orthorhombic SrMg6Zn6 (Immm) | r²SCAN | colour CIELAB (L*): 91 | colour CIELAB (a*): 0.00 | colour CIELAB (b*): 0.00 | colour CIELAB (C*): 1